DFT results

Compound & Symmetry & System & Theory & Remark & Result \\
\hline
LaNi$_{2}$Ge & Cmcm, orthorhombic & -0.8% biaxial strain in the (001) plane & r2SCAN & - & length of lattice vector a 4.049 Å; b-axis lattice constant 17.21 Å; c lattice constant 4.078 Å; theoretical density 7.688 g/cm^3; avg. NN distance r$_{NN}$ 2.547 Å; minimum distance from Ge to its nearest neighbors 2.351 Å \\
NiFe(BO$_{3}$)$_{2}$ & R$\bar{3}$, rhombohedral & - & r²SCAN+U & - & average Bader charge of Ni 1.48 e; average Bader charge of Fe 2.03 e; average Bader charge of B 2.42 e; average Bader charge of O -1.39 e \\
Zr$_{2}$TiCu & P4/mmm, tetragonal & - & r2SCAN & - & elastic shear modulus 47.9 GPa; Young modulus 126 GPa; transverse contraction ratio 0.31; theoretical density 6.51 g/cm^3; bulk modulus (K) 112 GPa; universal elastic anisotropy (A$_{U}$) 0.60 \\
Ag$_{5}$Au$_{2}$In & Pbam, orthorhombic & - & r2SCAN & - & bare Drude plasma energy 7.05 eV; minimum principal-axis bare plasma energy ħω_p,min 6.73 eV; −ε′/ε″ (633 nm) 1.9; opaque-surface solar absorptance α$_{sol}$ 15 %; visible light transmittance of a 10 nm film 38 %; width of the hyperbolic region 0.00 eV \\
Rb$_{2}$PdP$_{2}$ & Cmcm, orthorhombic & - & r²SCAN+rVV10 & - & P rms displacement from equilibrium along a, ⟨u_a²⟩^(1/2), at 298 K 0.131 Å; rms displacement of P along the b axis at 298 K 0.139 Å; rms thermal displacement of P atoms parallel to c at 298 K 0.126 Å \\
α-aluminum(III) oxide & - & complex formed by a lanthanum-on-aluminum substitution and an yttrium-on-aluminum substitution (La$_{Al}$–Y$_{Al}$) & HSE06 & some electrons of La_Al–Y_Al(-2) may be the host's own & ε(-/2-) − E$_{v}$ 8.02 eV; E$_{c}$ − ε(-/2-) 0.09 eV \\
Bi$_{2}$Hg$_{3}$S$_{2}$Cl$_{8}$ & C2/m, monoclinic & at 300 K & r²SCAN+rVV10 & - & median mean free path (MFP) of heat-conducting phonons 14 nm; median group velocity of heat-carrying phonons 1.3 km s⁻¹; median τ of heat-carrying phonons 10 ps \\
V2C & Pbcn & (121) surface & LDA & - & vacuum work function 4.8 eV \\
Cu$_{2}$MnSb & P4/mmm, tetragonal & - & r2SCAN & - & L* 82; a* coordinate in CIELAB color space -7; color parameter b* 7; C*$_{ab}$ 10 \\
Y$_{2}$ScPt$_{4}$Ga$_{3}$ & P$\bar{4}$m2, tetragonal & - & r2SCAN & - & plasma frequency 3.43 eV; root-mean-square Fermi velocity 3.85 ×10⁵ m/s; ρ·λ 17.8 ×10⁻¹⁶ Ω m²; lowest plasma frequency ω$_{p}$ 2.73 eV; max. plasma freq. 3.73 eV; ρλ product along the best axis 14.6 ×10⁻¹⁶ Ω m² \\
Ba$_{2}$Al$_{2}$Se$_{5}$ & Pbca, orthorhombic & - & r2SCAN & - & cell volume per atom 29 Å³ per atom \\
TmRuF7 & P21/m & - & r2SCAN & - & effective electron mass at 9° to the [10$\bar{1}$] direction 40 m_0 \\
AgMg$_{2}$InSe$_{4}$ & Cm, monoclinic & selenium vacancy (V$_{Se}$), site 2a at 0.41 0 0.78, in the growth that favours it most & r²SCAN+rVV10 with HSE06 band edges & further charges may be stable & defect formation energy E^f for a mid-gap Fermi level 1.06 eV \\
TlSe-type In$_{0.5}$Ga$_{0.5}$Se & - & - & vdW-DF-cx & - & cell volume per atom 25 Å³ per atom \\
monoclinic zinc metasilicate pyroxene(1 1 0) surface & - & outermost layer O (out of SiO$_{2}$), subsurface SiO (out of SiO$_{2}$) and O & r2SCAN & - & outward displacement of the outermost O atoms relative to the slab centre -0.71 Å \\
Sr7CaPd2O12 & R32 & - & r2SCAN & signs depend on the cell's orientation & SHG coefficient d$_{11}$ 0.57 pm/V \\
CaNiF$_{6}$ & R$\bar{3}$, rhombohedral & - & QSGW & - & calculated VBM–CBM gap 7.7 eV \\
Mg3ZnAl3Ge2 & P-62m & (10-10) surface, 17.5 Å film & HSE06 & - & D(E) averaged from about 0.2 eV below to about 0.2 eV above E$_{F}$ 0.239 states/eV per atom \\
Sr$_{7}$Al$_{6}$HfO$_{18}$ & R$\bar{3}$, rhombohedral & - & a fit to the RPA's screening (on r²SCAN's bands) & - & inverse screening length μ 1.38 Å⁻¹ \\
Ni3Sn-type MoRh$_{3}$(10$\bar{1}$0) surface & - & outermost layer 2 Rh, subsurface MoRh & r2SCAN & - & surface energy γ 2.6 J m-2 \\
Ag2CdSnSe2S2 & C2 & - & HSE06 & - & calculated direct gap E$_{g}$^dir 1.02 eV; calculated band gap with SOC 0.99 eV; calculated SOC-corrected minimum direct gap 0.99 eV \\
Th$_{2}$N$_{2}$S & P$\bar{3}$m1, trigonal & - & AMSET without the carriers' screening of phonons (r²SCAN's bands fitted to HSE06's, with spin-orbit coupling) & - & AMSET electron drift mobility at T = 600 K 14 cm² V⁻¹ s⁻¹; peak n-type thermoelectric power factor S²σ at 600 K from AMSET 6.2 μW/(cm K²); Seebeck coefficient calculated with AMSET at 600 K and an electron concentration of 10¹⁹ cm⁻³ -312 uV/K; maximum n-type thermoelectric figure of merit at 600 K for an assumed κ$_{L}$ 0.23; AMSET-calculated n-type mobility at 600 K along the axis with the second-highest mobility 17 cm² V⁻¹ s⁻¹; electron POP scattering rate at 600 K (undoped crystal) 171.6 per ps \\
CaYGaGeO$_{6}$ & Pm, monoclinic & - & DD-r²SCANH with spin-orbit coupling & - & calculated VBM–CBM gap 6.3 eV \\
TaAlGe & C2/c, monoclinic & - & r2SCAN & - & calculated VBM–CBM gap 0.0 eV \\